At the DFT (PBEsol) level, AuCrZr2 (P4/mmm, no. 123) shows a bulk modulus of 150 GPa.
According to r2SCAN+rVV10, MoTeSe (R3m, no. 160) has a bulk modulus of 45 GPa.